r2SCAN gives ordered Ba0.4Sr0.6O in Cmcm a unit cell volume (80 atoms) of 1476 Å³.

r2SCAN+U+rVV10 predicts that Cu3Zn(OH)6Cl2 in P-3m1 has a cell volume of 191.7 Å³, a number of formula units Z of 1 and a volume per atom of 10.65 Å³.